Simulation summary

According to r2SCAN meta-GGA, B2 cesium auride has an E_form of -0.37 eV atom⁻¹.
At the r2SCAN meta-GGA level, Au7Pd4 (No. 2) shows an E_form of -0.11 eV atom⁻¹.
In experiments on K2SnCl6 (Fm-3m), the bulk modulus is 14.3 GPa. In experiments on K2SnCl6 (cubic, Fm-3m), the density is 2.71 g/cm³. At the r²SCAN+rVV10 level, potassium hexachlorostannate (No. 14) shows a modulus of rigidity (G) of 6.6 GPa, a tensile modulus of 17.4 GPa, a Poisson's coefficient ν of 0.32, a D_calc of 2.79 g cm⁻³, a bulk modulus of 16.3 GPa and a universal anisotropy of 1.1.
According to r2SCAN meta-GGA, a (0 1 0)-oriented surface of LiSiB6 (No. 64) (top layer Li, then Si) has a surface energy σ of 2.39 J m⁻².
At the PET-MAD-S 1.6+D3(BJ) (machine-learned potential) level, Ga7AlAs7Bi (No. 160) shows a bulk modulus of 62 GPa.
According to r²SCAN+rVV10, Ba2S (No. 129) has a modulus of rigidity (G) of 14.3 GPa, a tensile modulus of 35.4 GPa, a Poisson's coefficient ν of 0.24, a D_calc of 3.92 g cm⁻³, a bulk modulus of 21.8 GPa and a universal anisotropy of 0.36.
According to r²SCAN shifted to the HSE06 gap, TbNaS2 (No. 166) has a long-wavelength index of refraction of 2.21, an electronic contribution to the dielectric constant of 4.89, an index of refraction n for 589 nm light of 2.32, a birefringence Δn at long wavelengths of 0.114, a birefringence at 589 nm of 0.141 and an Abbe number of 16.
At the r2SCAN meta-GGA level, SnRh6Mo (No. 123) shows a density of states at the Fermi level with spin-orbit coupling of 0.55 per eV per atom.
According to r2SCAN meta-GGA, Co9Zr2Y (No. 166) has a plasma frequency of 2.67 eV, a Fermi-surface rms average of v_F of 1.88 ×10⁵ m/s, a bulk resistivity × electron mean free path of 17.0 ×10⁻¹⁶ Ω m², a lowest plasma frequency ω_p of 2.66 eV, a Drude plasma energy (maximum over directions) of 2.68 eV and a ρλ along the most favorable axis of 16.7 ×10⁻¹⁶ Ω m².
At the r2SCAN meta-GGA level, CuCrSe4 (P21/c) shows a volume per atom of 19.3 Å3/atom.
According to r2SCAN meta-GGA, Sc6In2CO (Fm-3m) has a plasma frequency of 2.91 eV, a Fermi-surface rms average of v_F of 3.50 ×10⁵ m/s and a bulk resistivity × electron mean free path of 20.3 ×10⁻¹⁶ Ω m².
At the r2SCAN meta-GGA level, Ni8Fe4Y (No. 139) shows a local magnetic moment on Y of -0.17 Bohr magnetons and a local magnetic moment on Fe of 2.87 Bohr magnetons.
At the r2SCAN meta-GGA level, thallium nitrite (No. 152) shows a centre wavenumber of the strongest Raman band of 216 cm^-1, a strongest Raman peak area as % of total spectral area of 21, a scattering efficiency of the strongest Raman line of 500 ×10⁻⁹ per cm per sr, a total Raman scattering efficiency of 2400 ×10⁻⁹ per cm per sr and a ⟨ε_∞⟩ of 4.10.
At the HSE06 hybrid DFT level, Hg3CdBeS5 (No. 1) shows an alloy formation enthalpy from the I-4 parent compounds BeCd4S5 and BeHg4S5 of -0.117 meV/atom.
According to r²SCAN+rVV10 with HSE06 band edges, the point defect O_Sb in ordered GaSb0.75As0.25 (No. 215) has an E(−/+) - E_VBM of 0.29 eV and an E_CBM - E(−/+) of 0.18 eV.
At the r²SCAN+rVV10 level, Na3SmBr6 (R-3) (at 300 K) shows a lattice thermal conductivity κ_L of an individual 100 nm crystallite along the a axis of 0.45 W m⁻¹ K⁻¹, a phonon thermal conductivity in the b direction inside one 100 nm grain of 0.45 W m⁻¹ K⁻¹ and a lattice thermal conductivity along the c axis within a single 100 nm grain of 0.68 W m⁻¹ K⁻¹.
According to r²SCAN with hybrid band edges, the interface between Sc0.9Y0.1O1.5 and GaN (remark: a learned potential made the glass) has a hole barrier from the semiconductor into the insulator of 1.163 eV.
At the r2SCAN meta-GGA level, ZnFeGe (No. 47) shows a real part of the dielectric constant at a wavelength of 633 nm of 14 and an imaginary part of the dielectric constant at a wavelength of 633 nm of 23.
At the r2SCAN meta-GGA level, Al2Ir2Sc (No. 127) shows a logarithmic volume derivative of the magnetic moment of 0.69 and a bulk modulus of 187 GPa.
At the r2SCAN meta-GGA level, a (2 0 1)-oriented surface of InAu2Dy2 (No. 127) (top layer Au, then Dy) shows an E_vac − E_F of 3.51 eV.
According to r2SCAN meta-GGA, η-Ni6Mo6C has a plasma frequency of 2.21 eV, a Fermi-surface rms average of v_F of 1.53 ×10⁵ m/s and a bulk resistivity × electron mean free path of 17.0 ×10⁻¹⁶ Ω m².
According to HSE06 hybrid DFT, CoCaRbCl5 (No. 15) has a calculated minimum vertical gap between the valence and conduction bands of 4.77 eV.
According to r²SCAN+rVV10, TeSe (No. 225) has a N(E_F) of 0.52 per eV per atom.
At the HSE06 with spin–orbit coupling level, conduction electrons in CuY2KS4 (No. 63) shows a Seebeck coefficient S at T = 900 K and doping concentration 1e+18 cm⁻³ of -618 μV K⁻¹, a Seebeck coefficient S at T = 900 K and doping concentration 1e+19 cm⁻³ of -421 μV K⁻¹, a Seebeck coefficient S at T = 900 K and doping concentration 1e+20 cm⁻³ of -229 μV K⁻¹ and a Seebeck coefficient S at T = 900 K and doping concentration 1e+21 cm⁻³ of -66 μV K⁻¹.